| crystal | symmetry | case | functional | result | expt. |
|---|---|---|---|---|---|
| carobbiite (potassium fluoride) | - | - | GGA-PBE | isotropic shear modulus μ (Hill approximation) 16.82 GPa; E_Hill 42.43 GPa; C11 60.85 GPa; C12 14.10 GPa; C44 13.46 GPa | shear modulus 16 GPa, Young's modulus 41 GPa, C11 65.6 GPa (single crystal, 300 K), C12 15.2 GPa (cubic, single crystal, 295 K), C44 12.8 GPa (rock salt, single crystal) |
| B3 beryllium telluride | - | +3.6% (110) biaxial strain | SCAN | calculated minimum direct energy gap 3.317 eV | unstrained BeTe (F-43m): smallest direct gap 4.2 eV |
| ordered Cs0.6Rb0.4Br0.4Cl0.6 | I4/mmm, no. 139 | - | r2SCAN+rVV10 | mass density 3.39 g/cm^3; formation energy with respect to competing phases 38 meV atom⁻¹; atomisation energy per atom 3.26 eV per atom | - |
| ordered Ge0.25Si0.75 | P3m1, no. 156 | +3% (0001) biaxial strain | CHGNet 0.3.0 (machine-learned potential) | lowest q = 0 optical phonon frequency ν_opt (minus sign if imaginary) 61.71 cm-1 | - |
| FeBr2 | Pnnm | - | r2SCAN+U+rVV10 | E_form -0.79 eV per atom | FeBr2 (P-3m1): formation enthalpy -251 kJ/mol (298 K) |
| SnPbSTe | Pmn2_1, no. 31 | - | rev-vdW-DF2 | hole conductivity effective mass (directional harmonic mean) 0.127 m_0 | - |
| LiTi4Si4 | C2/m, no. 12 | - | r²SCAN | mass density 3.90 g/cm^3; atomisation energy per atom 4.99 eV per atom; DOS at E_F 0.493 per eV per atom | - |
| YBiO2Cl2 | P2_1/m, no. 11 | m/n superlattice, m = 2, n = 2 | DFT-LDA | E_form -2.53 eV per atom | - |